[r²SCAN] Ca₃Cd₂Tl in Cmmm: unit-cell volume = 336.4 Å³, number of formula units Z = 2
[optPBE-vdW] In₄NP₂As in P3m1: unit-cell volume (Z = 1) = 198.1 Å³, volume per atom = 24.76 Å³
[r²SCAN] Y₂Co₃Si₅ in C2/c: unit-cell volume (Z = 4) = 585.2 Å³
[r²SCAN] SrInIO₆ in P3̄1c: unit-cell volume (Z = 2) = 265.1 Å³
[r²SCAN] Ba₂TeCl₃ in I4/mmm: unit-cell volume = 843.4 Å³, number of atoms in the cell = 24
[PBEsol] Cd2SeTe in Pmmn: unit-cell volume = 198.2 Å³, number of atoms in the cell = 8
[PBEsol0+SOC] Al₄SnSb₂Te in I4̄2m: unit-cell volume = 465.2 Å³, number of atoms in the cell = 16
[r²SCAN] SrPt2ZnAl in I-4m2: unit-cell volume = 197.3 Å³, number of formula units Z = 2
[PBEsol] B₂PBi in R3m: unit-cell volume (hexagonal axes) = 187.6 Å³, number of atoms in the cell = 12
[r²SCAN] L21 Co₂FeGa: unit-cell volume (Z = 4) = 182.4 Å³, volume per atom = 11.40 Å³
[r²SCAN] CaMg₃Rh₇P₆ in R3̄m: unit-cell volume (hexagonal axes) = 745.6 Å³, number of atoms in the cell = 51
[PBEsol] rutile NbO₂ in P4₂/mnm: unit-cell volume (Z = 2) = 69.82 Å³
[LDA] GaAl2Sb3 in Imm2: unit-cell volume (Z = 2) = 337.9 Å³
[r²SCAN] Mg2Ir in Cmcm: unit-cell volume (12 atoms) = 192.6 Å³
[PBEsol] ZrNbZn6 in P4/mmm: unit-cell volume = 122.3 Å³, number of atoms in the cell = 8
[rVV10] Ne in Fm-3m (remark: doubtful: two programs disagree under rVV10): unit-cell volume (4 atoms) = 66.25 Å³
[PBEsol] TaMnAu₆ in C2/m: unit-cell volume = 266.4 Å³, number of atoms in the cell = 16
[PET-OMAD-S (machine-learned potential)] RbLiCdS₂ in I4̄m2: unit-cell volume = 235.1 Å³, number of atoms in the cell = 10
[r2SCAN+rVV10] K₃Cd₂ZnSb₃ in P6̄2m: unit-cell volume (Z = 2) = 587.3 Å³
[r²SCAN] Y2PtAuGa4Al8 in I4/mmm: unit-cell volume = 587.3 Å³, number of atoms in the cell = 32, volume per atom = 18.35 Å³
[rev-vdW-DF2] WMoSe4 in P-6m2: unit-cell volume = 123.3 Å³, number of formula units Z = 1
[HSEsol] In₂TeS₄ in I4/m: unit-cell volume (14 atoms) = 357.6 Å³
[r²SCAN] Mg4CdHgS6 in P1: unit-cell volume (12 atoms) = 282.7 Å³
[SCAN] Nb₂MoO₈ in Cmm2: unit-cell volume = 311.4 Å³, number of formula units Z = 2
[r2SCAN+U] Cs2WF6 in P-3m1: unit-cell volume (Z = 1) = 172.3 Å³
[r2SCAN+rVV10] AlSiTe in R3̄m: unit-cell volume (hexagonal axes) = 488.2 Å³, number of atoms in the cell = 18
[r²SCAN] Gd₂ZrO₅ in C2/c: unit-cell volume (Z = 4) = 449.6 Å³, volume per atom = 14.05 Å³
[HSE06] InGaB₂N₄ in I4̄2m: unit-cell volume = 145.8 Å³, number of atoms in the cell = 16
[LDA] hcp Zn in P6₃/mmc: unit-cell volume (2 atoms) = 27.29 Å³, volume per atom = 13.65 Å³
[HSE06+D3] ZnS2 in Pa-3: unit-cell volume (12 atoms) = 202.9 Å³
[r2SCAN+rVV10] C₁₃H₁₂O₄ in P2₁: unit-cell volume = 511.0 Å³, number of formula units Z = 2, volume per atom = 8.810 Å³
[SevenNet-0 (machine-learned potential)] SnGe₃C₂ in Cm (remark: doubtful: it relaxed to a cell whose proportions differ from the given one's by over 8%): unit-cell volume (12 atoms) = 210.4 Å³